Computed values

At the r2SCAN meta-GGA level, the (10-11) surface of 2H-silver gallium oxide (a half layer of Ga termination above O) shows an offset of occupied surface levels above the VB edge of 0.11 eV and an average surface stress (fxx + fyy)/2 (positive in tension) of 0.1 N/m. At the r2SCAN meta-GGA level, NaLaScSbO6 (Pc) shows a mean Bader charge on sodium atoms of 0.89 e, a mean Bader charge on lanthanum atoms of 2.16 e, a mean Bader charge on scandium atoms of 2.11 e, a mean Bader charge on antimony atoms of 3.07 e and a mean Bader charge on oxygen atoms of -1.37 e. According to HSE06 hybrid DFT, iron vanadate (FeVO4) (F222, #22) has a total magnetic moment per atom of 0.00 μB per atom. At the r2SCAN meta-GGA level, Ca4MgZn (F-43m) shows a logarithmic derivative of the magnetic moment with respect to volume of -0.90 and a bulk modulus (K) of 24.6 GPa. According to r2SCAN meta-GGA, BiKO2 (C2/c, #15) (absolute temperature 300 K) has a frequency ω at which the normalized cumulative κL of 100 nm grains reaches 50% of 41 1/cm and a frequency ω at which the normalized cumulative κL of 100 nm grains reaches 90% of 349 1/cm. According to r2SCAN meta-GGA, W2Ir5Pt (Amm2) has an average volume per atom of 14.6 Å³ per atom. At the r2SCAN meta-GGA level, Ag4PdPt4 (I4/mmm, #139) shows an average volume per atom of 15.9 Å³ per atom. At the DFT (PBEsol) level, vanadium diphosphide (VP2) (C2/m, #12) (under uniaxial strain of +1.6% in the [001] direction, other dimensions fixed) shows a wavenumber of the lowest-lying optical phonon at the Brillouin zone centre (negative if imaginary) of 220.0 1/cm. According to r2SCAN meta-GGA, As4Ca2Pd3Zn (P-4m2, #115) has a reflectivity at 450 nm of 34 %, a reflectivity at 550 nm of 35 %, a reflectivity at 633 nm of 43 % and a reflectivity at 650 nm of 48 %. In experiments on Ba2InSbSe5 (orthorhombic), the density is 5.65 g/cm³ (153 K, calculated from X-ray cell). At the r2SCAN+rVV10 level, Ba2InSbSe5 (Cmc21, #36) shows a ΔE_hull of 0.0 meV per atom, a cohesive energy of the solid of 4.00 eV atom⁻¹, a D_calc of 5.59 g cm⁻³ and a DFT+SOC formation energy of -1.400 eV atom⁻¹. According to HSE06 hybrid DFT, the vacancy–H complex (v_Ge–H_i) in rutile germanium dioxide (remark: the host may rearrange around v_Ge–H_i(0); v_Ge–H_i can rearrange into a lower defect) has a total magnetisation (charge state 0) of 1 μ_B. According to r2SCAN meta-GGA, MgRu2Y2 (P4/mbm, #127) has a Re εr at 633 nm wavelength of 2.4 and an ε2 at 633 nm of 28.